Simulation summary

crystal; space group; theory; r.m.s. Fermi speed [×10⁵ m/s]; maximum plasma frequency [eV]
Sr12As6N; #148; r2SCAN+rVV10; 1.23; 0.24